DFT results

Hf5Ga2C3 (R-3m) / anisotropic Eliashberg theory in r2SCAN / anisotropic Migdal–Eliashberg critical temperature Tc calculated with r²SCAN 0.2 K
Ba3Ag2Au3 (P-62m) / anisotropic Eliashberg theory in r2SCAN / anisotropic Migdal–Eliashberg critical temperature Tc calculated with r²SCAN 0.0 K
MgTiB4 (P6/mmm) / anisotropic Eliashberg theory in r2SCAN / anisotropic Migdal–Eliashberg critical temperature Tc calculated with r²SCAN 40.6 K